crystal & symmetry & functional & volume [A^3/atom] \\
\hline
orthorhombic AlCu2Ga2 & Pmmn & DFT-r2SCAN & 14.7 \\
cubic I3La3Sn & I4132 & r²SCAN+rVV10 & 38.5 \\